Calculated properties

With r2SCAN meta-GGA, we obtain for LaRh6Ge3As [P-6m2] a bulk elastic modulus of 189 GPa.
With r2SCAN meta-GGA, we obtain for Sc$_{3}$GaCN [P-3m1] a volume-normalised absorption cross-section of a small spherical particle in water over 400–700 nm of 24 μm²/μm³ and a volume-normalised absorption cross-section of a small spherical particle in water over 700–1350 nm of 7.0 μm²/μm³.
With r2SCAN meta-GGA, we obtain for a (041)-oriented TlFe$_{2}$S$_{2}$ surface [Cmcm] (S termination above 2 Fe, from the bulk band edges) an E$_{vac}$ − E$_{VBM}$ of 4.2 eV.
Calculations on GaCrSe3 [Cmc21] (at 600 K) with r2SCAN+rVV10 yield an intragrain lattice thermal conductivity along a for a grain size of 100 nm of 5.9 W/mK, a lattice thermal conductivity along the b axis within a single 100 nm grain of 0.36 W/mK and an intragranular κ$_{lat}$ along the c axis (grain size 100 nm) of 3.7 W/mK.
With r2SCAN+U, we obtain for FeAlO(PO$_{4}$) [P2$_{1}$/c] a θ$_{CW}$ of 0.83 K.
Calculations on BiNiO(AsO$_{4}$) [P-1] with r2SCAN+U yield a specific heat at constant volume at 298 K of 0.358 kJ/(kg K).
With r2SCAN meta-GGA, we obtain for YZr3N4 [Pm-3m] a volume-normalised absorption cross-section of a small spherical particle in water over 400–700 nm of 55 μm²/μm³ and a volume-normalised absorption cross-section of a small spherical particle in water over 700–1350 nm of 1.1 μm²/μm³.
Calculations on the (100) surface of rock-salt VC [Fm-3m] (sites: 1) with RPA, on RPBE's structures yield a ΔE_H* (RPA) of 0.37 eV, a ΔE_N* (RPA) of 0.45 eV and an E$_{ads}$(H) − E$_{ads}$(N) (RPA) of -0.08 eV.
With DFT (PBEsol), we obtain for Mg$_{6}$Se$_{2}$TeS$_{3}$ [P1] a ρ$_{calc}$ of 2.886 g cm⁻³, an avg. NN distance r$_{NN}$ of 2.495 Å, an a of 7.174 Å, a unit-cell edge length b of 7.184 Å, a lattice parameter c of 7.196 Å and an average distance from the Mg site to its 4 nearest neighbors of 2.547 Å.
Calculations on Ba vacancy hopping in barium metaniobate (BaNb$_{2}$O$_{6}$) [Pbam] (ion charge: 2, path: the easiest) with r2SCAN on a learned potential's paths yield a migration barrier of 3.26 eV.
With r2SCAN+rVV10, we obtain for melt-quenched amorphous Ta$_{0.5}$Y$_{0.5}$O$_{2}$ (remark: a learned potential made the glass) a k$_{min}$(300 K) in the Cahill-Pohl model of 0.86 W/mK, a high-temperature amorphous limit of thermal conductivity (Cahill–Pohl) of 0.95 W/mK, a longitudinal sound velocity of 4.69 km/s and a shear wave speed of 2.44 km/s.
With DFT (PBEsol), we obtain for Ca2LaYMg4Si4 [C2/m] a Debye temperature Θ$_{D}$ from the average sound velocity of 439.1 K.